Computed values

According to r²SCAN+U, rubinite (Ti2Ca3Si3O12) has an O quadrupolar coupling magnitude of 3.45 MHz and a maximum oxygen nuclear quadrupole resonance (NQR) frequency of 1.01 MHz.
At the r2SCAN level, Sn2Pt3Mg2 [R3m] shows an average atomic basin volume of magnesium from Bader analysis of 5.7 Å3, an average atomic basin volume of platinum from Bader analysis of 25.8 Å3 and an average atomic basin volume of tin from Bader analysis of 20.2 Å3.
At the PBEsol level, Ga4BAs5 [I-4] shows a calculated bandgap energy of 1.0 eV.
According to r2SCAN, Cu5Pt6Sc [P2/m] has an Im ε_inter at ħω = 0.5 eV of 96, an Im ε_inter at ħω = 0.75 eV of 55, an Im ε_inter at ħω = 1 eV of 37, an Im ε_inter at ħω = 1.25 eV of 32, an Im ε_inter at ħω = 1.5 eV of 27 and an Im ε_inter at ħω = 2 eV of 18.
According to HSE06, the (11-20) surface of In3Al2N4As [R3m] (3.5 Å film) has a calculated lowest direct band-gap energy E_dir of 2.529 eV.
According to r²SCAN+rVV10, FrCuCl3 [C2/c] has an enthalpy of formation of -1.4 eV atom⁻¹.
At the r2SCAN level, Nb3O7F [Cm] (remark: signs depend on the cell's orientation) shows a lattice-mediated part of the Pockels coefficient r33 of 5.30 pm/V, a lattice-mediated part of the Pockels coefficient r51 of 4.02 pm/V, a lattice-mediated part of the Pockels coefficient r13 of 1.66 pm/V, a lattice-mediated part of the Pockels coefficient r42 of 1.21 pm/V, a lattice-mediated part of the Pockels coefficient r23 of 0.72 pm/V and a lattice-mediated part of the Pockels coefficient r11 of -0.31 pm/V.
According to r²SCAN with HSE06 band edges, N on O's site in NaTa3O8 [Ibam] (site 16k at 0.19 0.36 0.3) (remark: further charges may be stable) has a trap level E_t − E_v (3+/2+) of 1.77 eV, a trap depth E_c − E_t (3+/2+) of 2.46 eV, a trap level E_t − E_v (2+/-) of 1.81 eV and a trap depth E_c − E_t (2+/-) of 2.42 eV.
At the r²SCAN+rVV10 level, C2H6NaO3PSe [P21/c] shows a G-modulus of 6.7 GPa, a modulus of elasticity in tension of 16.3 GPa, a negative ratio of transverse to axial strain of 0.22, a mass per unit volume of 2.24 g cm⁻³, a bulk modulus of 8.0 GPa and a universal anisotropy index A^U of 2.7.
According to r2SCAN, ScNb2MoC3H [R3m] has a net magnetic moment μ of 0.0 μB per atom.
At the r²SCAN+rVV10 level, WMo3Te2S6 [P-6m2] shows a W phonon band center of 166 cm^-1, a Mo phonon band center of 225 cm^-1, a Te phonon band center of 148 cm^-1 and a S phonon band center of 315 cm^-1.
At the vdW-DF2 level, T′-neodymium cuprate [I4/mmm] shows an enthalpy of formation of -2.9 eV atom⁻¹.
At the r²SCAN+rVV10 and r²SCAN level, ordered Mg0.5Hg0.5Se [P3m1] shows a maximum TSM electromechanical coupling k² of 4.1 %, a highest transverse thin-film piezoelectric coefficient e_31,f of 0.41 C/m² and a maximum thin-film energy harvesting figure of merit of 1.7 GPa.
According to r2SCAN, CuNi2Hf2 [P4/mbm] has a hafnium electric field gradient (V_zz) of -11.0 ×10²¹ V/m², a (V_xx − V_yy)/V_zz at the Hf site of 0.92, a Hf quadrupolar coupling magnitude of 896 MHz, a maximum hafnium nuclear quadrupole resonance (NQR) frequency of 174 MHz, a nickel electric field gradient (V_zz) of 6.60 ×10²¹ V/m² and a (V_xx − V_yy)/V_zz at the Ni site of 0.12.
According to r²SCAN+rVV10, Bi2Sr2Ba2S [I4/mmm] has an average electron effective mass of 0.29 m_e.
At the r2SCAN level, BaMnAsF [P4/nmm] shows an average atomic basin volume of barium from Bader analysis of 25.1 Å3, an average atomic basin volume of manganese from Bader analysis of 14.6 Å3, an average atomic basin volume of arsenic from Bader analysis of 32.7 Å3 and an average atomic basin volume of fluorine from Bader analysis of 15.1 Å3.
At the r2SCAN level, a (11-22)-oriented Gd5Ge3C surface [P63/mcm] shows an E_surf of 1.1 J/m^2.
At the HSE06+D3(BJ) level, Sn2ZrS4Se2 [Cm] (under biaxial strain of +0.75% in the (010) plane) shows a minimum optical phonon frequency ω_min at the Γ point (imaginary modes negative) of 40.76 cm^-1.
At the r2SCAN level, Pt2Li5Si [P-4m2] shows a reflectance at 450 nm of 47 %, a reflectance at 550 nm of 61 %, a reflectance at 633 nm of 71 % and a reflectance at 650 nm of 72 %.
According to r²SCAN+rVV10, TaAg2RbBr8 [P-1] has an enthalpy of formation of -1.0 eV atom⁻¹.
According to r2SCAN, ZrMgSb [P4/nmm] has an intraband plasma frequency of 2.97 eV, an rms Fermi velocity ⟨v_F²⟩^(1/2) of 5.86 ×10⁵ m/s, a figure of merit ρ_0λ of 33.3 ×10⁻¹⁶ Ω m², a plasma frequency along the direction where it is lowest of 0.80 eV, a ħω_p (max) of 3.60 eV and a ρλ product along the best axis of 22.8 ×10⁻¹⁶ Ω m².
At the PET-OMat-S (machine-learned potential) level, ordered SnSe0.75Te0.25 [R-3m] (+1.5% biaxial strain parallel to (0001), zero out-of-plane strain) shows a minimum optical phonon frequency ω_min at the Γ point (imaginary modes negative) of -54.32 cm^-1.
According to HSE06, ZnHgCd2S4 [Pmm2] has a highest Γ-point phonon frequency of the simulation cell of 305.6 cm^-1.
At the r²SCAN+rVV10 level, Im-3m Nb(110) on Fm-3m Al(110) shows a W_sep of 3.62 J/m^2, a minimum atom–atom distance between film and substrate of 2.70 angstrom and a contact potential difference (CPD) of 0.553 eV.